Calculated properties

Compound	Space group	Method	Remark	Result
YFeNi$_3$Pt	P$\bar{6}$m2, hexagonal	PBEsol	another spin order may be lower	total spin moment 3.85 μB/formula unit
Cs$_8$Cu$_{16}$V$_7$WSe$_{32}$	P1, triclinic	r2SCAN+rVV10	the magnetic order is undecided	total magnetic moment per formula unit 1.00 μB
NbSeS	R3m	r2SCAN+rVV10	-	magnetic moment 0.00 μB per formula unit
H2CoSeO5	C2/c	PBE	other calculations of this phase find no net moment	total magnetic moment 3.00 μB/formula unit
In3GaS4	R3m	r2SCAN	-	magnetic moment per formula unit 0.00 μB
Ba$_2$CoPtN	P4/mmm, tetragonal	HISS	-	magnetic moment 0.00 μB/formula unit
ScC$_3$N$_5$	Imm2, orthorhombic	r2SCAN+rVV10	-	net magnetisation per formula unit 0.00 μ_B
FeCuB	Fdd2	PBE	another spin order may be lower	net moment per formula unit 0.62 μB
CsMnIrH6	P312	r2SCAN	-	net magnetisation per formula unit 0.00 μ_B
Ba3NiSb2O9	P63mc	revPBE+D3	in its own antiferromagnetic order	total magnetic moment per formula unit 0.00 μB
Cr3N	P-6m2	PBEsol+SOC	-	magnetic moment 0.45 μB per formula unit
Ca$_2$La$_2$CuTi$_3$O$_{12}$	P4/mmm, tetragonal	r2SCAN	-	magnetic moment per formula unit 0.00 μB
PaAu$_2$Ge$_2$	C2/m, monoclinic	r2SCAN	the magnetic order is undecided	total magnetization 1.13 μB per formula unit
Y2ZnS4	Fd-3m	r2SCAN	-	magnetic moment 0.00 μB per formula unit
Co$_2$MoGa	P4/mmm, tetragonal	r2SCAN	-	total magnetization 0.00 μB per formula unit
Ba$_3$ZnNi$_2$O$_6$	C2, monoclinic	OFR2	another spin order may be lower	total spin moment 4.00 μB per formula unit
Co3NiO8	R-3m	rVV10	other calculations of this phase find no net moment	magnetic moment per formula unit 2.87 μB
Ti2CrC3	Immm	r2SCAN	-	total magnetization 0.00 μB per formula unit
VMnRuCo	F$\bar{4}$3m, cubic	r2SCAN	-	net magnetisation per formula unit 4.96 μ_B
CuF$_2$	Cmce, orthorhombic	HSE06+D3(BJ)	not the ground state	magnetic moment 1.00 μB per formula unit
BiCo$_2$O$_6$	P$\bar{3}$1m, trigonal	r2SCAN	the magnetic order is undecided	net magnetic moment 1.35 μB per formula unit
Cs$_2$Mn$_3$SnF$_{12}$	R$\bar{3}$m, rhombohedral	r2SCAN	another spin order may be lower	total magnetic moment 5.00 μB per formula unit
Zr$_3$Ir$_3$BeP$_2$	P$\bar{6}$2m, hexagonal	r2SCAN	-	magnetic moment 0.00 μB/formula unit
ErMgZn$_2$	Fm$\bar{3}$m, cubic	r2SCAN	4f moments left out	total magnetization 0.00 μB per formula unit